Simulation summary

When FrCs2TaO4 [I-42m] is calculated with PBEsol, the cell volume (Z = 2) is 408.6 Å³.
When Zn3CdTe4 [P-43m] is calculated with MACE-MPA-0 (machine-learned potential), the volume of the unit cell is 252.0 Å³, the number of formula units Z is 1 and the volume per atom is 31.50 Å³.